Calculated properties

r2SCAN meta-GGA predicts that CaFe2O4-type strontium indate (uniaxially strained by +2.4% along [001]) has a largest In–ligand distance in the first coordination shell of 2.239 angstrom.